Computed values

We ran r²SCAN on ilmenite-type MgGeO$_{3}$ in R$\bar{3}$ (NSP calculation) and found that its shear modulus is 109 GPa and its elastic modulus is 274 GPa.
In experiments on Rb2Fe(SO4)2·6H2O (P21/c), the density is 2.516 g/cm³. We ran r2SCAN+U on Rb2Fe(SO4)2·6H2O in P21/c and found that its shear modulus is 9.6 GPa, its elastic modulus is 25.7 GPa, its ν is 0.34, its ρ is 2.54 g cm⁻³, its inverse volume compressibility is 25.8 GPa and its A^U is 0.72.
When MgIn$_{2}$GeN$_{4}$ in I$\bar{4}$2m is calculated with r²SCAN, the shear modulus is 70 GPa and the elastic modulus is 181 GPa.
We ran r²SCAN on Ca$_{2}$MgAu$_{3}$Al$_{4}$ in P$\bar{4}$m2 and found that its shear modulus is 23.9 GPa, its elastic modulus is 64.9 GPa, its ν is 0.36, its ρ is 6.50 g cm⁻³, its inverse volume compressibility is 76.6 GPa and its A^U is 0.97.